{"compound": "Ca3Cu2Pb2P4", "space_group": "R-3m", "method": "vdW-DF3-opt2", "net moment [μB/formula unit]": 0.00}
{"compound": "calcium cadmium arsenide Ca2CdAs2", "space_group": "Cmc21", "method": "HSE06+D3", "magnetic moment per formula unit [μB]": 0.00}